Simulation summary

Formula  Space group  Theory  Result
cubic Ca₃PbF₈  Pm3̄m  PBEsol  unit cell volume 171.0 Å³; number of atoms in the cell 12; volume per atom 14.25 Å³
monoclinic Ta₃Nb₅N₈  Pm  PBEsol  unit cell volume 167.1 Å³; number of formula units Z 1
cubic NiRh₂Te₄  Fd3̄m  r2SCAN  unit cell volume (Z = 8) 1277 Å³
cubic SiGe₂N₄  Fd3̄m  PET-MAD-S 1.6 (machine-learned potential)  unit cell volume (56 atoms) 521.0 Å³
Y3Bi5O8I4Br4  Cmm2  r²SCAN+rVV10  cell volume V 1076 Å³; number of formula units Z 2; volume per atom 22.42 Å³
orthorhombic Cs₂MgBeAs₂  Ibam  optB86b-vdW  unit-cell volume 657.8 Å³; number of formula units Z 4
orthorhombic HfW₂RuO₈  Cmm2  r2SCAN  unit-cell volume (Z = 2) 273.9 Å³; volume per atom 11.41 Å³
TiMn3O6  R3  PET-OMat-S (machine-learned potential)  unit cell volume (hexagonal axes) 330.7 Å³; number of formula units Z 3; volume per atom 11.02 Å³
monoclinic Ti₂TaC₂  C2/c  MACE-MPA-0 (machine-learned potential)  unit cell volume (20 atoms) 246.1 Å³
tetragonal Mn₂CrO₆  P4₂/mnm  PBE  unit-cell volume 169.7 Å³; number of atoms in the cell 18
gamma-ZrH  -  SevenNet-0 (machine-learned potential)  conventional cell volume (Z = 2) 53.00 Å³
tetragonal SiO₂  I4̄  PBE  volume of the unit cell 397.7 Å³; number of formula units Z 8
monoclinic Ge₅Si  P2₁/m  r2SCAN  cell volume 267.6 Å³; number of atoms in the cell 12; volume per atom 22.30 Å³
hexagonal PbTi₃  P6₃/mmc  EAM (force field)  unit cell volume 177.1 Å³; number of formula units Z 2; volume per atom 22.14 Å³
hexagonal Fe₃Sn  P6₃/mmc  PBEsol  volume of the unit cell (8 atoms) 105.5 Å³
LiMn2ScO6  R3  r²SCAN+U  unit cell volume (hexagonal axes, Z = 3) 298.2 Å³